Computed values

A H interstitial in copper(I) tetrabromoaluminate (P-42c, no. 112) was studied in DD-RSH-CAM, where its (+/0) defect level above the top of the valence band equals 2.43 eV, its (+/0) defect level below the bottom of the conduction band equals 3.68 eV, its (0/-) defect level above the top of the valence band equals 3.74 eV and its (0/-) defect level below the bottom of the conduction band equals 2.38 eV.
Fe3SeTe2 (Cmm2, no. 35) was studied in r2SCAN+rVV10, where its conduction-band effective mass along a equals 1.9 mₑ, its m_e*[010] equals 4.5 mₑ and its electron effective mass along c equals 30 mₑ.
MoTe6V2 (C2/m, no. 12) was studied in TASK, where its average DOS within approximately ±0.2 eV of the Fermi level equals 0.301 states/eV per atom.
A (311)-oriented surface of CsFPb26Se26 (Fm-3m, no. 225) was studied in r²SCAN, where its specific surface energy equals 0.32 J/m^2.
Al4AuPdSr2 (Amm2, no. 38) was studied in r²SCAN, where its L* value equals 73, its color coordinate a* equals 6, its yellowness (b*) equals 0.00 and its C* equals 6.
Ni2SbTe (P-6m2, no. 187) was studied in r2SCAN, quasi-harmonic to first order, where its average linear CTE at room temperature (r2SCAN) equals 14.55 ppm/°C, its r2SCAN thermal pressure coefficient at room temperature equals 4.81 MPa/K, its r2SCAN lattice thermal expansion coefficient (1/a)(da/dT) at room temperature equals 14.3 ppm/°C, its r2SCAN lattice thermal expansion coefficient (1/b)(db/dT) at room temperature equals 14.3 ppm/°C and its c-axis CTE at room temperature (r2SCAN) equals 15.0 ppm/°C.
a stack of two MoZnTeO6 monolayers was studied in r2SCAN+rVV10 (remark: this method failed a lab check: normal stiffness), where its out-of-plane interlayer stiffness equals 112 GPa/nm.
ordered Ba1.5Sr1.5Zn (Immm, no. 71) was studied in r²SCAN, where its average distance from Ba to its 12 nearest neighbors equals 4.115 Å.
Within r2SCAN with HSE06 band edges, Mo replacing Si in sinoite (disilicon dinitride oxide) (Δμ at the growth limit of lowest defect ΔH_f) (remark: further charges may be stable) is found to have a formation energy (charge -4, Fermi level at VBM) of 26.64 eV.
Within r2SCAN+U, Bi25FeO39 (P1) is found to have a calculated energy gap of 2.69 eV.
NaAg6Al6 (Immm) was studied in r²SCAN, where its heat of formation equals -0.04 eV per atom.
Within rVV10, NbSTe3Zr (P3m1, no. 156) is found to have an atomic volume of 27.3 Å³/atom.